According to r²SCAN, WGePt (space group No. 38) has a unit cell volume (Z = 8) of 376.3 Å³ and a volume per atom of 15.68 Å³.
According to r²SCAN, WReC (space group No. 156) has a volume of the conventional unit cell of 36.21 Å³ and a number of atoms in the cell of 3.
At the MS2 level, TaGe (space group Fm-3m) shows a unit cell volume of 139.4 Å³ and a number of formula units Z of 4.
According to LDA, ZrNi₂Si₂ (space group No. 139) has a unit cell volume (Z = 2) of 130.7 Å³.
According to HSE06, EuCo₄P₃ (space group No. 123) has a volume of the unit cell of 108.5 Å³, a number of formula units Z of 1 and a volume per atom of 13.56 Å³.
According to PET-MAD-S 1.6+D3(BJ) (machine-learned potential), LaGe₂NbO₈ (space group No. 82) has a volume of the conventional unit cell (24 atoms) of 270.4 Å³.
At the PBE level, Ru2BeSi (space group Fm-3m) shows a volume of the unit cell (Z = 4) of 187.5 Å³.
At the PBE level, Mg₂Zn₄SSe₅ (space group No. 156) shows a unit cell volume of 288.8 Å³ and a number of atoms in the cell of 12.
At the PBEsol level, Cd₈Zn₄Se₅S₃Te₄ (space group No. 1) shows a unit-cell volume (24 atoms) of 649.1 Å³.
According to r²SCAN, Zr₉Mo₄Rh (space group No. 194) has a cell volume (Z = 2) of 574.3 Å³ and a volume per atom of 20.51 Å³.
According to MS1, Zn₄La (space group No. 139) has a cell volume (10 atoms) of 187.2 Å³.
At the r²SCAN level, Cu3PSe4 (space group Pmn21) shows a volume of the unit cell of 326.4 Å³ and a number of atoms in the cell of 16.